Task: estimate the r²SCAN result for MnFeAl2 (P4/mmm).
Answer: volume of the unit cell (Z = 1) 53.44 Å³

Task: estimate the PET-OMat-S (machine-learned potential) result for Pt3CoSi4 (Pm).
Answer: volume of the unit cell 115.0 Å³ and number of formula units Z 1

Task: estimate the PBE+D3(BJ) result for SnGeSe4 (P-3m1).
Answer: volume of the unit cell 281.8 Å³ and number of atoms in the cell 12

Task: estimate the GGA-PBEsol result for Hf2VIrO8 (Cmm2).
Answer: volume of the unit cell (Z = 2) 270.5 Å³

Task: estimate the GGA-PBEsol result for rhombohedral nickel carbide.
Answer: volume of the unit cell (hexagonal axes) 227.5 Å³ and number of formula units Z 6

Q: What does revPBE+D3 give for Zn6S3Te2Se (P31m)?
A: The volume of the unit cell (12 atoms) is 270.6 Å³.

Task: estimate the r2SCAN+U result for MgCrP2O7 (P-1).
Answer: volume of the unit cell 258.5 Å³ and number of formula units Z 2

Task: estimate the r²SCAN result for NaAgAl2Se4 (I-4).
Answer: volume of the unit cell 408.2 Å³ and number of atoms in the cell 16

Task: estimate the r2SCAN+U result for 3R-AgNiO2 (R-3m).
Answer: volume of the unit cell (hexagonal axes) 137.6 Å³ and number of formula units Z 3

Task: estimate the r²SCAN result for SrMg5In2 (Immm).
Answer: volume of the unit cell (Z = 2) 426.8 Å³ and volume per atom 26.68 Å³

Task: estimate the GGA-PBEsol result for Si2Ge3C3 (Cm).
Answer: volume of the unit cell (16 atoms) 218.4 Å³

Q: What does r2SCAN+rVV10 give for NaLaOs4P4 (Cmmm)?
A: The volume of the unit cell (20 atoms) is 341.4 Å³ and the volume per atom is 17.07 Å³.

Q: What does PET-OMAD-S (machine-learned potential) give for MgS (R3m)?
A: The volume of the unit cell (hexagonal axes, 48 atoms) is 1082 Å³.

Q: What does r²SCAN give for La2Zn2Sn3 (Cmcm)?
A: The volume of the unit cell (28 atoms) is 727.2 Å³.

Q: What does r2SCAN+rVV10 give for La2AlWN5 (Ima2)?
A: The volume of the unit cell (Z = 4) is 484.9 Å³ and the volume per atom is 13.47 Å³.

Q: What does GGA-PBE give for GaBP2 (P3m1)?
A: The volume of the unit cell (Z = 1) is 65.18 Å³.